DFT results

Within r²SCAN, LaSc2Zn6 (P6/mmm) is found to have an absolute value of eQV_zz/h at the scandium nucleus of 11.7 MHz, a maximum scandium nuclear quadrupole resonance (NQR) frequency of 2.51 MHz, a Vzz at the Zn nucleus of 6.70 ×10²¹ V/m², a η of the EFG at Zn of 0.07, an absolute value of eQV_zz/h at the zinc nucleus of 19.8 MHz and a maximum zinc nuclear quadrupole resonance (NQR) frequency of 5.92 MHz.
Al2AgIr2CrTi2 (P-4m2, no. 115) was studied in r²SCAN, where its absolute value of eQV_zz/h at the chromium nucleus equals 1.48 MHz, its maximum chromium nuclear quadrupole resonance (NQR) frequency equals 0.738 MHz, its Vzz at the Ag nucleus equals 0.39 ×10²¹ V/m², its η of the EFG at Ag equals 0.00, its Vzz at the Al nucleus equals -0.63 ×10²¹ V/m² and its η of the EFG at Al equals 0.70.
AlHf4As (I422, no. 97) was studied in r²SCAN, where its absolute value of eQV_zz/h at the aluminum nucleus equals 16.4 MHz, its maximum aluminum nuclear quadrupole resonance (NQR) frequency equals 4.93 MHz, its Vzz at the As nucleus equals 5.25 ×10²¹ V/m², its η of the EFG at As equals 0.00, its absolute value of eQV_zz/h at the arsenic nucleus equals 39.4 MHz and its maximum arsenic nuclear quadrupole resonance (NQR) frequency equals 19.7 MHz.
Within r²SCAN, Pt2BaGe2 (C2/m, no. 12) is found to have an absolute value of eQV_zz/h at the germanium nucleus of 42.9 MHz and a maximum germanium nuclear quadrupole resonance (NQR) frequency of 7.14 MHz.
SrScCmO4 (Cmc2_1, no. 36) was studied in r²SCAN, where its absolute value of eQV_zz/h at the scandium nucleus equals 19.6 MHz and its maximum scandium nuclear quadrupole resonance (NQR) frequency equals 4.02 MHz.
Within r²SCAN, Ca2MgTaO6 (P21/c) is found to have an absolute value of eQV_zz/h at the magnesium nucleus of 1.56 MHz, a maximum magnesium nuclear quadrupole resonance (NQR) frequency of 0.423 MHz, a Vzz at the Ta nucleus of -3.95 ×10²¹ V/m², a η of the EFG at Ta of 0.64, an absolute value of eQV_zz/h at the tantalum nucleus of 303 MHz and a maximum tantalum nuclear quadrupole resonance (NQR) frequency of 62.1 MHz.
Within r2SCAN+rVV10, RbGeSbSe3 (P2_1/m, no. 11) is found to have an absolute value of eQV_zz/h at the germanium nucleus of 38.7 MHz, a maximum germanium nuclear quadrupole resonance (NQR) frequency of 6.43 MHz, a Vzz at the Sb nucleus of 0.99 ×10²¹ V/m², a η of the EFG at Sb of 0.78, an absolute value of eQV_zz/h at the antimony nucleus of 13.0 MHz and a maximum antimony nuclear quadrupole resonance (NQR) frequency of 3.56 MHz.
Within r²SCAN, Pd2Ca2Ge (Fdd2, no. 43) is found to have an absolute value of eQV_zz/h at the germanium nucleus of 14.5 MHz and a maximum germanium nuclear quadrupole resonance (NQR) frequency of 2.31 MHz.
Within r²SCAN, LiNbO3-type lithium metatantalate is found to have an absolute value of eQV_zz/h at the tantalum nucleus of 318 MHz, a maximum tantalum nuclear quadrupole resonance (NQR) frequency of 68.1 MHz, a Vzz at the O nucleus of 2.10 ×10²¹ V/m², a η of the EFG at O of 0.70, an absolute value of eQV_zz/h at the oxygen nucleus of 1.30 MHz and a maximum oxygen nuclear quadrupole resonance (NQR) frequency of 0.361 MHz.
Within r2SCAN+U, NpSr2K2O6 (C2/m, no. 12) is found to have an absolute value of eQV_zz/h at the strontium nucleus of 64.5 MHz and a maximum strontium nuclear quadrupole resonance (NQR) frequency of 10.7 MHz.
Within r²SCAN, Al2Zn3Pd3 (P-62m, no. 189) is found to have an absolute value of eQV_zz/h at the zinc nucleus of 15.7 MHz, a maximum zinc nuclear quadrupole resonance (NQR) frequency of 4.54 MHz, a Vzz at the Al nucleus of 0.19 ×10²¹ V/m², a η of the EFG at Al of 0.00, an absolute value of eQV_zz/h at the aluminum nucleus of 0.678 MHz and a maximum aluminum nuclear quadrupole resonance (NQR) frequency of 0.204 MHz.
Within r²SCAN, GaZn2ZrHf (Amm2, no. 38) is found to have an absolute value of eQV_zz/h at the zirconium nucleus of 30.3 MHz, a maximum zirconium nuclear quadrupole resonance (NQR) frequency of 8.95 MHz, a Vzz at the Ga nucleus of 6.27 ×10²¹ V/m², a η of the EFG at Ga of 0.96, an absolute value of eQV_zz/h at the gallium nucleus of 25.9 MHz and a maximum gallium nuclear quadrupole resonance (NQR) frequency of 14.8 MHz.
Zn8Co4Sc (I4/mmm, no. 139) was studied in r²SCAN, where its absolute value of eQV_zz/h at the cobalt nucleus equals 21.0 MHz and its maximum cobalt nuclear quadrupole resonance (NQR) frequency equals 4.48 MHz.
Cs2NaGaCl6 (P-3m1) was studied in r2SCAN+rVV10, where its absolute value of eQV_zz/h at the sodium nucleus equals 0.824 MHz, its maximum sodium nuclear quadrupole resonance (NQR) frequency equals 0.412 MHz, its Vzz at the Ga nucleus equals -0.057 ×10²¹ V/m², its η of the EFG at Ga equals 0.00, its absolute value of eQV_zz/h at the gallium nucleus equals 0.236 MHz and its maximum gallium nuclear quadrupole resonance (NQR) frequency equals 0.118 MHz.
VZnAsO6 (P-31c, no. 163) was studied in r²SCAN, where its absolute value of eQV_zz/h at the vanadium nucleus equals 3.22 MHz, its maximum vanadium nuclear quadrupole resonance (NQR) frequency equals 0.689 MHz, its Vzz at the As nucleus equals 0.24 ×10²¹ V/m², its η of the EFG at As equals 0.00, its absolute value of eQV_zz/h at the arsenic nucleus equals 1.78 MHz and its maximum arsenic nuclear quadrupole resonance (NQR) frequency equals 0.889 MHz.
MgCd2ZnO4 (Imma) was studied in r²SCAN, where its absolute value of eQV_zz/h at the zinc nucleus equals 5.28 MHz and its maximum zinc nuclear quadrupole resonance (NQR) frequency equals 1.56 MHz.
Within r²SCAN, ZnTi2Zr (P4/mmm, no. 123) is found to have an absolute value of eQV_zz/h at the titanium nucleus of 3.15 MHz, a maximum titanium nuclear quadrupole resonance (NQR) frequency of 0.651 MHz, a Vzz at the Zn nucleus of 0.77 ×10²¹ V/m², a η of the EFG at Zn of 0.00, an absolute value of eQV_zz/h at the zinc nucleus of 2.28 MHz and a maximum zinc nuclear quadrupole resonance (NQR) frequency of 0.684 MHz.
TaCrMn2O6 (R3, no. 146) was studied in r2SCAN+U, where its absolute value of eQV_zz/h at the tantalum nucleus equals 60.0 MHz and its maximum tantalum nuclear quadrupole resonance (NQR) frequency equals 12.9 MHz.
Within r²SCAN, Sn2IrNiLa (P4/nmm, no. 129) is found to have an absolute value of eQV_zz/h at the nickel nucleus of 6.83 MHz and a maximum nickel nuclear quadrupole resonance (NQR) frequency of 3.42 MHz.
Within r2SCAN+U, NbCr2Sr3O9 (P-3m1, no. 164) is found to have an absolute value of eQV_zz/h at the niobium nucleus of 8.21 MHz and a maximum niobium nuclear quadrupole resonance (NQR) frequency of 1.36 MHz.
Within r2SCAN+rVV10, In2CdI2Cl2 (C2/m, no. 12) is found to have an absolute value of eQV_zz/h at the chlorine nucleus of 11.4 MHz and a maximum chlorine nuclear quadrupole resonance (NQR) frequency of 5.71 MHz.
Mg2CoRh5B2 (P4/mbm) was studied in r²SCAN, where its absolute value of eQV_zz/h at the cobalt nucleus equals 23.3 MHz, its maximum cobalt nuclear quadrupole resonance (NQR) frequency equals 4.98 MHz, its Vzz at the B nucleus equals 0.37 ×10²¹ V/m², its η of the EFG at B equals 0.37, its absolute value of eQV_zz/h at the boron nucleus equals 0.365 MHz and its maximum boron nuclear quadrupole resonance (NQR) frequency equals 0.186 MHz.
Within r²SCAN, RbSr2AtO6 (R-3) is found to have an absolute value of eQV_zz/h at the strontium nucleus of 46.3 MHz, a maximum strontium nuclear quadrupole resonance (NQR) frequency of 7.72 MHz, a Vzz at the At nucleus of -2.70 ×10²¹ V/m², a η of the EFG at At of 0.00, a Vzz at the O nucleus of 14.0 ×10²¹ V/m² and a η of the EFG at O of 0.12.
Within r²SCAN, EuCa2NaF8 (I4/mmm, no. 139) is found to have an absolute value of eQV_zz/h at the calcium nucleus of 0.116 MHz, a maximum calcium nuclear quadrupole resonance (NQR) frequency of 0.025 MHz, a Vzz at the F nucleus of 1.73 ×10²¹ V/m² and a η of the EFG at F of 0.78.
Within r²SCAN, Zr2NiSrN4 (Cmcm, no. 63) is found to have an absolute value of eQV_zz/h at the nickel nucleus of 17.0 MHz, a maximum nickel nuclear quadrupole resonance (NQR) frequency of 8.51 MHz, a Vzz at the Zr nucleus of 2.48 ×10²¹ V/m², a η of the EFG at Zr of 0.28, an absolute value of eQV_zz/h at the zirconium nucleus of 10.5 MHz and a maximum zirconium nuclear quadrupole resonance (NQR) frequency of 3.12 MHz.
AuPdCaGe2 (I-4m2, no. 119) was studied in r²SCAN, where its absolute value of eQV_zz/h at the palladium nucleus equals 27.4 MHz, its maximum palladium nuclear quadrupole resonance (NQR) frequency equals 8.21 MHz, its Vzz at the Ge nucleus equals 3.77 ×10²¹ V/m², its η of the EFG at Ge equals 0.75, its absolute value of eQV_zz/h at the germanium nucleus equals 17.9 MHz and its maximum germanium nuclear quadrupole resonance (NQR) frequency equals 2.84 MHz.
SnZrLa (I4/mmm, no. 139) was studied in r²SCAN, where its absolute value of eQV_zz/h at the zirconium nucleus equals 9.12 MHz, its maximum zirconium nuclear quadrupole resonance (NQR) frequency equals 2.72 MHz, its Vzz at the Sn nucleus equals -1.09 ×10²¹ V/m² and its η of the EFG at Sn equals 0.00.
Within r2SCAN+rVV10, SiSeS (C2/m) is found to have an absolute value of eQV_zz/h at the sulfur nucleus of 21.2 MHz and a maximum sulfur nuclear quadrupole resonance (NQR) frequency of 11.3 MHz.
CuNiCaSi (R3m, no. 160) was studied in r²SCAN, where its absolute value of eQV_zz/h at the nickel nucleus equals 16.0 MHz, its maximum nickel nuclear quadrupole resonance (NQR) frequency equals 8.02 MHz, its Vzz at the Cu nucleus equals 7.75 ×10²¹ V/m², its η of the EFG at Cu equals 0.00, its absolute value of eQV_zz/h at the copper nucleus equals 41.2 MHz and its maximum copper nuclear quadrupole resonance (NQR) frequency equals 20.6 MHz.
Within r²SCAN, Al6NiCa (P4/mmm, no. 123) is found to have an absolute value of eQV_zz/h at the nickel nucleus of 1.25 MHz and a maximum nickel nuclear quadrupole resonance (NQR) frequency of 0.627 MHz.
Ru2Mn2Ba6Na2O17 (P6_3/mmc, no. 194) was studied in r2SCAN+U, where its absolute value of eQV_zz/h at the manganese nucleus equals 2.20 MHz, its maximum manganese nuclear quadrupole resonance (NQR) frequency equals 0.649 MHz, its Vzz at the Ru nucleus equals -1.48 ×10²¹ V/m², its η of the EFG at Ru equals 0.02, its absolute value of eQV_zz/h at the ruthenium nucleus equals 16.5 MHz and its maximum ruthenium nuclear quadrupole resonance (NQR) frequency equals 4.94 MHz.
CsSrBr3 (Pnma) was studied in r2SCAN+rVV10, where its absolute value of eQV_zz/h at the strontium nucleus equals 4.08 MHz and its maximum strontium nuclear quadrupole resonance (NQR) frequency equals 0.643 MHz.